| Compound | Space group | Method | Remark | ΔE_mix vs. Im-3m Rb and Im-3m W [meV atom⁻¹] |
|---|---|---|---|---|
| RbW₃ | Fm-3m | PBE | doubtful: the cell and its end members may not have kept one structure | 2075 |